Simulation summary

When HfZrTi6Mn4 (I4/mmm) is calculated with AM05, the cell volume is 358.1 Å³, the number of formula units Z is 2 and the volume per atom is 14.92 Å³.

We ran r²SCANh on W5B21 (P63/m) and found that its volume of the conventional unit cell (52 atoms) is 439.4 Å³.

When inverse Heusler Mn2RuSn is calculated with DFT (PBEsol) (remark: doubtful: the cells may be in different spin or electronic states, so their differences needn't come from the stated change), the conventional cell volume is 232.0 Å³ and the number of formula units Z is 4.

When monoclinic Cu4Mg2SiGeSe3S5 (Cm, no. 8) is calculated with DFT (PBEsol), the volume of the unit cell is 635.5 Å³, the number of formula units Z is 2 and the volume per atom is 19.86 Å³.

We ran DFT (r2SCAN) on tetragonal La3GdO (P4/mmm, no. 123) and found that its unit cell volume (Z = 1) is 137.8 Å³ and its volume per atom is 27.55 Å³.

When Mg2MnTi3O8 (R-3m) is calculated with DFT (r2SCAN), the cell volume V (hexagonal axes) is 918.1 Å³ and the number of atoms in the cell is 84.

We ran DFT (r2SCAN) on Ba2MgAg3In4 (P-4m2) and found that its unit cell volume is 275.2 Å³ and its number of atoms in the cell is 10.

We ran GFN1-xTB (tight binding) on monoclinic Ga5AlP6 (Pm, no. 6) and found that its cell volume (Z = 1) is 267.8 Å³ and its volume per atom is 22.32 Å³.

When orthorhombic CaV2O6 (Pnma, no. 62) is calculated with DFT (r2SCAN), the volume of the conventional unit cell is 415.8 Å³ and the number of atoms in the cell is 36.

When orthorhombic Sn3SiGe4C8 (Fmm2, no. 42) is calculated with DFT (r2SCAN), the unit cell volume is 841.2 Å³ and the number of atoms in the cell is 64.

We ran DFT (PBEsol) on tetragonal ordered Ta2Ge0.5Si0.5 (I422, no. 97) and found that its unit cell volume (12 atoms) is 193.8 Å³.

We ran DFT (PBE) on hcp Co and found that its unit cell volume is 21.70 Å³, its number of atoms in the cell is 2 and its volume per atom is 10.85 Å³.

When hexagonal FeNbSe4 (P-6m2, no. 187) is calculated with rev-vdW-DF2, the conventional cell volume (6 atoms) is 121.7 Å³.

When BaSrCuSi2O7 (P21) is calculated with hybrid DFT (HSE06), the unit cell volume (24 atoms) is 350.1 Å³.

We ran DFT (PBE) on Al2Ti (Fm-3m) and found that its volume of the conventional unit cell is 239.5 Å³ and its number of formula units Z is 4.

We ran PET-MAD-S 1.6 (machine-learned potential) on tetragonal In3Al2B2N7 (I4mm, no. 107) and found that its volume of the unit cell (28 atoms) is 290.6 Å³ and its volume per atom is 10.38 Å³.

When cubic K2SrOsO6 (Fm-3m, no. 225) is calculated with SevenNet-l3i5+D3(BJ) (machine-learned potential), the cell volume V is 641.8 Å³ and the number of formula units Z is 4.

We ran hybrid DFT (HSE06) on orthorhombic CuZn2Ge (Pmm2, no. 25) and found that its unit cell volume is 60.82 Å³ and its number of formula units Z is 1.

When monoclinic Cd3PClI2 (Pm, no. 6) is calculated with DFT (r2SCAN), the conventional cell volume (7 atoms) is 239.3 Å³.

When monoclinic CaGd2Te4 (C2/m, no. 12) is calculated with r²SCAN+rVV10, the unit-cell volume (14 atoms) is 490.3 Å³.

When tetragonal Zr4CdAg (P4/mmm, no. 123) is calculated with rMS-RPBEl, the unit cell volume is 131.4 Å³ and the number of formula units Z is 1.

We ran DFT (r2SCAN) on Co4NiAg3 (R-3m) and found that its conventional cell volume (hexagonal axes) is 321.7 Å³ and its number of formula units Z is 3.

When CsCl-type TmZn is calculated with HSEsol, the cell volume V (Z = 1) is 42.22 Å³.

We ran DFT (PBEsol) on tetragonal PtPd2Tl (P4/mmm, no. 123) and found that its unit cell volume (Z = 1) is 64.96 Å³ and its volume per atom is 16.24 Å³.

We ran hybrid DFT (HSE06) on monoclinic Na2YScSeS3 (Pm, no. 6) and found that its unit-cell volume (Z = 1) is 177.2 Å³ and its volume per atom is 22.15 Å³.

We ran DFT (PBEsol) on tetragonal AuGeP2 (I-42d, no. 122) and found that its cell volume V is 328.2 Å³ and its number of formula units Z is 4.

We ran DFT (r2SCAN) on hexagonal Zr5Pb3P (P6_3/mcm, no. 193) and found that its unit cell volume is 395.1 Å³ and its number of atoms in the cell is 18.

We ran DFT (r2SCAN) on tetragonal Ti5NbSn2 (P-4m2, no. 115) and found that its volume of the unit cell is 145.9 Å³ and its number of atoms in the cell is 8.

We ran DFT (PBEsol) on hexagonal Co3Pd (P-6m2, no. 187) and found that its unit-cell volume is 46.40 Å³ and its number of formula units Z is 1.

We ran r²SCAN+rVV10 on orthorhombic Sc6AlN7 (Immm, no. 71) and found that its cell volume is 305.6 Å³ and its number of atoms in the cell is 28.

When rhombohedral Ca2NiIr (R3m, no. 160) is calculated with r²SCAN+rVV10, the unit cell volume (hexagonal axes) is 317.6 Å³ and the number of formula units Z is 3.

When tetragonal Ga4SnSb2Se (I-42m, no. 121) is calculated with DFT-LDA, the volume of the conventional unit cell (16 atoms) is 428.3 Å³ and the volume per atom is 26.77 Å³.